Calculated properties

| crystal | symmetry | case | theory | remark | result |
|---|---|---|---|---|---|
| B8 Cr1 W1 | Pmn2₁ | external pressure of 4 GPa | DFT-PBEsol | - | calculated band gap 0.00 eV |
| Cl1 H2 O2 Tm1 | P2₁/m | - | r2SCAN+rVV10 | 4f levels left out | energy above hull 0.0 meV/atom; density 5.88 g/cm³ |
| B2 Ba1 Mg1 O5 | C2 | - | DFT-r2SCAN | - | energy above hull 25 meV/atom; cohesive energy 6.28 eV/atom; density 3.70 g/cm³ |
| Ag1 Cu1 Ga1 In1 Te4 | I4̄ | vacancy on the gallium sublattice (VGa), in the growth environment that most promotes this defect | r2SCAN+rVV10 with HSE06 band edges | further charges may be stable | formation energy with Fermi level at valence band top (charge 0) 1.66 eV; formation energy with Fermi level at valence band top (charge -1) 2.12 eV; formation energy with Fermi level at valence band top (charge -2) 2.41 eV; formation energy with Fermi level at valence band top (charge -3) 3.08 eV |